Calculated properties

formula & symmetry & functional & result \\
\hline
TaSc2CuN4 & Fmm2 & DFT-r2SCAN & conventional cell volume (Z = 4) 352.0 Å³ \\
InScTe3 & Cmc2_1 & DFT-HSE06 & cell volume 704.0 Å³; number of atoms in the cell 20 \\